DFT results

Calculations on a (10-10) slab of trigonal InRu2O6 (P-3m1) (terminated by half a plane of O over half a plane of O, half a plane of InRu2, half a plane of O, half a plane of O and 2 O) with r2SCAN meta-GGA yield an average surface stress (f_xx + f_yy)/2 (positive in tension) of 0.5 N/m.
With r2SCAN+U+rVV10, we obtain for Rb2WBr6 (C2/m) a per-axis rms displacement of Rb atoms from equilibrium at 298 K of 0.198 Å, a per-axis rms displacement of W atoms from equilibrium at 298 K of 0.137 Å and a per-axis rms displacement of Br atoms from equilibrium at 298 K of 0.182 Å.
With HSE06 hybrid DFT, we obtain for a sheet of WMoS3Se (-2% uniaxial strain in its plane, at right angles to a shortest lattice vector) a calculated bandgap of 2.2 eV.
Calculations on hexagonal Sr3PdSn3Ge2 (P-62m) with r2SCAN meta-GGA yield a reflectance dip wavelength of 410 nm and a reflectance at the local minimum of the reflection spectrum of 48 %.